Calculated properties

IrSCl (No. 156); r²SCAN+rVV10; magnitude of e²qQ/h at the Cl site 8.33 MHz; highest ν$_{NQR}$(Cl) 4.16 MHz
LiCaAs, thin (001)-oriented layer, about 8 Å thick, with Sr for the outermost Ca; PBEsol+D3; electron affinity 1.74 eV
C$_{10}$H$_{13}$NO$_{2}$S (No. 2); r²SCAN+rVV10; K/μ 2.01; P-wave velocity V$_{P}$ 3.50 km s⁻¹; transverse wave speed c$_{T}$ 1.92 km s⁻¹; mean sound velocity v$_{m}$ 2.14 km s⁻¹; T$_{Debye}$ 303 K; minimum lattice contribution to the thermal conductivity 0.92 W m⁻¹ K⁻¹
LiV$_{3}$Co$_{4}$Sb$_{4}$ (No. 121); DFT-r2SCAN; convex hull distance ΔE$_{hull}$ 0.0 meV per atom; crystal binding energy relative to isolated atoms 4.03 eV per atom; ρ$_{calc}$ 7.68 g/cm^3; energy of formation including the spin-orbit interaction -0.303 eV per atom